Computed values

crystal  symmetry  functional  C$_p$(300 K) [J/(mol K)]  third-law entropy at 298.15 K [J/(mol K)]  long-wavelength refractive index n$_∞$ averaged over polarisation directions  Δn (n$_e$ − n$_o$)
CaSr$_3$S$_4$  P4/mmm, no. 123  PBEsol  191.68  262.08  2.225  0.002
AuAlS$_2$  R$\bar{3}$m, no. 166  PBEsol  87.40  119.20  2.843  0.363